Calculated properties

orthorhombic HfRuTiN3 in Imm2
functional: DFT (PBEsol)
cell volume V: 127.7 Å³
number of formula units Z: 2
volume per atom: 10.64 Å³

rhombohedral GeC in R3m
functional: hybrid DFT (HSE06)
unit-cell volume (hexagonal axes): 2063 Å³
number of atoms in the cell: 174